Calculated properties

hybrid DFT (HSE06) run on Cs₂AuCl in Cmcm, orthorhombic, ε_biax = -1.2% in the (001) plane finished: maximum distance from Cs to its first-shell neighbors = 3.657 angstrom, strain perpendicular to the (001) plane = 1.149 %